crystal  space group  method  result
CdPb3S4  R-3m  PET-OMAD-S (machine-learned potential)  volume of the conventional unit cell (hexagonal axes) 578.0 Å³; number of atoms in the cell 24
C6H18N2O10Te2V2  P21/c  r²SCAN+U+rVV10  volume of the conventional unit cell 745.6 Å³; number of formula units Z 2
Ge2Pd3SiTi3  P-62m  PET-MAD-S 1.6 (machine-learned potential)  volume of the conventional unit cell (Z = 1) 136.9 Å³
MoN2Ta  Imm2  r²SCAN  volume of the conventional unit cell 83.44 Å³; number of atoms in the cell 8; volume per atom 10.43 Å³
FeSi-type RuSi  P213  MACE-MPA-0 (machine-learned potential)  volume of the conventional unit cell (8 atoms) 105.3 Å³
InAl5As4Sb2  P3m1  PET-OMAD-S (machine-learned potential)  volume of the conventional unit cell (12 atoms) 307.4 Å³
BaCaTi2O6  Pmm2  MACE-MPA-0+D3(BJ) (machine-learned potential)  volume of the conventional unit cell (10 atoms) 124.0 Å³
LaNb2Ga4  I4/mmm  r²SCAN  volume of the conventional unit cell 264.9 Å³; number of formula units Z 2; volume per atom 18.92 Å³
LaPdRuSn2  I-4m2  GGA-PBE  volume of the conventional unit cell (10 atoms) 228.1 Å³
AuBa4Rh  P2_1/c  r²SCAN  volume of the conventional unit cell 537.4 Å³; number of atoms in the cell 12
antiperovskite HLi3Te  -  PET-MAD-S 1.6 (machine-learned potential)  volume of the conventional unit cell (Z = 1) 74.33 Å³
InO3Si  P-31m  HSE  volume of the conventional unit cell 135.1 Å³; number of formula units Z 2; volume per atom 13.51 Å³
YPaO4  I41/amd  r²SCAN  volume of the conventional unit cell (Z = 4) 308.6 Å³; volume per atom 12.86 Å³
C4SiTi6V  P-6m2  SevenNet-l3i5 (machine-learned potential)  volume of the conventional unit cell 147.1 Å³; number of atoms in the cell 12
SnCl2F2 (tin dichloride difluoride)  Immm  rev-vdW-DF2  volume of the conventional unit cell 240.5 Å³; number of atoms in the cell 10
Li2PbO3 (lithium metaplumbate)  C2/c  r²SCAN  volume of the conventional unit cell (24 atoms) 256.1 Å³
BeMgRh3  Pm-3m  r²SCAN+rVV10  volume of the conventional unit cell 69.45 Å³; number of formula units Z 1
CLi  Immm  PBE+D3(BJ)  volume of the conventional unit cell (Z = 4) 89.16 Å³
IrPt3Ge2Si2  Pm  r²SCAN  volume of the conventional unit cell (Z = 1) 123.8 Å³
Mo5V2  C2/m  GGA-PBEsol  volume of the conventional unit cell (Z = 2) 204.5 Å³; volume per atom 14.61 Å³
AgAlCu2  I4/mmm  SCAN+rVV10  volume of the conventional unit cell (8 atoms) 106.3 Å³
Y2Zn2Zr3  R3m  r²SCAN  volume of the conventional unit cell (hexagonal axes) 480.3 Å³; number of formula units Z 3; volume per atom 22.87 Å³
BaFe2HfO6  P4/mmm  r²SCAN  volume of the conventional unit cell 113.1 Å³; number of formula units Z 1
NiSe6Ta2  C2/m  r²SCAN+rVV10  volume of the conventional unit cell 393.3 Å³; number of atoms in the cell 18; volume per atom 21.85 Å³